Crystal	Space group	Theory	Formation energy from the elements [eV/atom]
cesium silver cadmium telluride CsAgCdTe2	I-4m2, No. 119	mBEEF	-0.7